With r2SCAN+rVV10 shifted to the HSE06 gap, we obtain for HfK2TeSe2 (Cmcm, No. 63) a n_∞ of 2.34, a high-frequency dielectric constant of 5.45, a real refractive index (589 nm) of 2.68, a long-wavelength Δn of 0.222, a birefringence at a wavelength of 589 nm of 0.580 and an absorption threshold for vertical transitions at α = 1 μm⁻¹ of 2.21 eV. With r2SCAN shifted to the HSE06 gap, we obtain for ReTlKF6 (P-31c, No. 163) a n_∞ of 1.57, a high-frequency dielectric constant of 2.48, a real refractive index (589 nm) of 1.59, a long-wavelength Δn of 0.014, a birefringence at a wavelength of 589 nm of 0.014 and an Abbe number of 43. With r2SCAN shifted to the HSE06 gap, we obtain for AuLaOTe (Cmme, No. 67) a n_∞ of 2.87, a high-frequency dielectric constant of 8.26, a real refractive index (589 nm) of 3.30, a long-wavelength Δn of 0.117, a birefringence at a wavelength of 589 nm of 0.279 and an absorption threshold for vertical transitions at α = 1 μm⁻¹ of 2.19 eV. Calculations on NaPbBr2Cl (Cmcm) with r2SCAN+rVV10 shifted to the HSE06 gap yield a n_∞ of 2.06, a high-frequency dielectric constant of 4.26, a real refractive index (589 nm) of 2.14, a long-wavelength Δn of 0.106, a birefringence at a wavelength of 589 nm of 0.132 and an Abbe number of 20. With r2SCAN shifted to the HSE06 gap, we obtain for Au3Rb2Cs (P4/mmm, No. 123) a n_∞ of 2.51, a high-frequency dielectric constant of 6.29, a real refractive index (589 nm) of 3.18, a long-wavelength Δn of 0.024, a birefringence at a wavelength of 589 nm of 0.136 and an absorption threshold for vertical transitions at α = 1 μm⁻¹ of 1.78 eV. Calculations on MoY2Ba3O9 (P-3m1, No. 164) with r2SCAN shifted to the HSE06 gap yield a n_∞ of 2.10, a high-frequency dielectric constant of 4.43, a real refractive index (589 nm) of 2.18, a long-wavelength Δn of 0.004, a birefringence at a wavelength of 589 nm of 0.006 and an Abbe number of 19. Calculations on K3PrP2O8 (P21/m, No. 11) with r2SCAN shifted to the HSE06 gap yield a n_∞ of 1.65, a high-frequency dielectric constant of 2.71, a real refractive index (589 nm) of 1.66, a long-wavelength Δn of 0.010, a birefringence at a wavelength of 589 nm of 0.011 and an Abbe number of 67. With r2SCAN+rVV10 shifted to the HSE06 gap, we obtain for Sc2GeBr2 (R-3m, No. 166) a n_∞ of 3.54, a high-frequency dielectric constant of 12.5, a real refractive index (589 nm) of 2.22, a long-wavelength Δn of 0.986, a birefringence at a wavelength of 589 nm of 2.304 and an absorption threshold for vertical transitions at α = 1 μm⁻¹ of 1.06 eV. With r2SCAN shifted to the HSE06 gap, we obtain for TcZn3Tl2F12 (R-3m, No. 166) a n_∞ of 1.60, a high-frequency dielectric constant of 2.57, a real refractive index (589 nm) of 1.62, a long-wavelength Δn of 0.011, a birefringence at a wavelength of 589 nm of 0.013 and an Abbe number of 47. With r2SCAN shifted to the HSE06 gap, we obtain for TiZn2O4 (C2/m, No. 12) a n_∞ of 2.12, a high-frequency dielectric constant of 4.48, a real refractive index (589 nm) of 2.19, a long-wavelength Δn of 0.079, a birefringence at a wavelength of 589 nm of 0.093 and an Abbe number of 22. In experiments on TiZn2O4 (Fd-3m), the refractive index is 2.17 (at 589 nm). With r2SCAN shifted to the HSE06 gap, we obtain for YGdO2Se (P3m1, No. 156) a n_∞ of 2.24, a high-frequency dielectric constant of 5.04, a real refractive index (589 nm) of 2.32, a long-wavelength Δn of 0.039, a birefringence at a wavelength of 589 nm of 0.041 and an Abbe number of 24. Calculations on RhAg2TlF6 (R-3, No. 148) with r2SCAN shifted to the HSE06 gap yield a n_∞ of 1.84, a high-frequency dielectric constant of 3.38, a real refractive index (589 nm) of 1.88, a long-wavelength Δn of 0.022, a birefringence at a wavelength of 589 nm of 0.026 and an Abbe number of 25. With r2SCAN+rVV10 shifted to the HSE06 gap, we obtain for Cs3AsTe3 (C2/m, No. 12) a n_∞ of 2.22, a high-frequency dielectric constant of 4.92, a real refractive index (589 nm) of 2.56, a long-wavelength Δn of 0.270, a birefringence at a wavelength of 589 nm of 0.579 and an absorption threshold for vertical transitions at α = 1 μm⁻¹ of 1.94 eV. With r2SCAN+rVV10 shifted to the HSE06 gap, we obtain for IrAlCl6 (C2, No. 5) a n_∞ of 1.97, a high-frequency dielectric constant of 3.90, a real refractive index (589 nm) of 2.02, a long-wavelength Δn of 0.089, a birefringence at a wavelength of 589 nm of 0.103 and an Abbe number of 28. With r2SCAN+rVV10 shifted to the HSE06 gap, we obtain for OsOCl3 (P42/mnm, No. 136) a n_∞ of 3.09, a high-frequency dielectric constant of 9.53, a long-wavelength Δn of 1.468, a birefringence at a wavelength of 589 nm of 9.445 and an absorption threshold for vertical transitions at α = 1 μm⁻¹ of 1.38 eV. With r2SCAN+rVV10 shifted to the HSE06 gap, we obtain for PaY2Rb2S6 (C2/m, No. 12) a n_∞ of 2.09, a high-frequency dielectric constant of 4.38, a real refractive index (589 nm) of 2.40, a long-wavelength Δn of 0.163, a birefringence at a wavelength of 589 nm of 0.496 and an absorption threshold for vertical transitions at α = 1 μm⁻¹ of 2.02 eV. With r2SCAN shifted to the HSE06 gap, we obtain for 6H-Ru2YBa3O9 a n_∞ of 2.43, a high-frequency dielectric constant of 5.90, a real refractive index (589 nm) of 2.31, a long-wavelength Δn of 0.340, a birefringence at a wavelength of 589 nm of 0.785 and an absorption threshold for vertical transitions at α = 1 μm⁻¹ of 1.72 eV. With r2SCAN+rVV10 shifted to the HSE06 gap, we obtain for HgAgNaCl4 (Imma, No. 74) a n_∞ of 1.98, a high-frequency dielectric constant of 3.92, a real refractive index (589 nm) of 2.07, a long-wavelength Δn of 0.183, a birefringence at a wavelength of 589 nm of 0.229 and an absorption threshold for vertical transitions at α = 1 μm⁻¹ of 2.74 eV. With r2SCAN shifted to the HSE06 gap, we obtain for GdK2RbF6 (C2/m, No. 12) a n_∞ of 1.40, a high-frequency dielectric constant of 1.95, a real refractive index (589 nm) of 1.40, a long-wavelength Δn of 0.004, a birefringence at a wavelength of 589 nm of 0.005 and an Abbe number of 98. With r2SCAN+rVV10 shifted to the HSE06 gap, we obtain for C30H34N8O8 (P-1, No. 2) a n_∞ of 1.80, a high-frequency dielectric constant of 3.23, a real refractive index (589 nm) of 1.88, a long-wavelength Δn of 0.524, a birefringence at a wavelength of 589 nm of 0.665 and an Abbe number of 11. With r2SCAN shifted to the HSE06 gap, we obtain for Nb3LiO8 (C2/c, No. 15) a n_∞ of 2.24, a high-frequency dielectric constant of 5.01, a real refractive index (589 nm) of 2.31, a long-wavelength Δn of 0.147, a birefringence at a wavelength of 589 nm of 0.167 and an Abbe number of 24. With r2SCAN+U shifted to the HSE06 gap, we obtain for MnLi4SiO6 (C2, No. 5) a n_∞ of 1.98, a high-frequency dielectric constant of 3.91, a real refractive index (589 nm) of 2.04, a long-wavelength Δn of 0.145, a birefringence at a wavelength of 589 nm of 0.169 and an Abbe number of 22. Calculations on Ba6Sb2AsN (P21/c, No. 14) with r2SCAN+rVV10 shifted to the HSE06 gap yield a n_∞ of 2.79, a high-frequency dielectric constant of 7.81, a real refractive index (589 nm) of 3.57, a long-wavelength Δn of 0.087, a birefringence at a wavelength of 589 nm of 0.297 and an absorption threshold for vertical transitions at α = 1 μm⁻¹ of 1.72 eV. With r2SCAN+U shifted to the HSE06 gap, we obtain for Co2MgCaF8 (Cmmm, No. 65) a n_∞ of 1.47, a high-frequency dielectric constant of 2.16, a real refractive index (589 nm) of 1.48, a long-wavelength Δn of 0.026, a birefringence at a wavelength of 589 nm of 0.027 and an Abbe number of 84.